AlBeCuS7Si2 [P61, #169] by r²SCAN → strain at the best simple match to GaAs(111) that keeps its symmetry 2.2 %